Crystal  Space group  Method  Long-wavelength refractive index (mean over directions)
La2Ti2O7 (lanthanum dititanate)  #12  PBEsol  2.049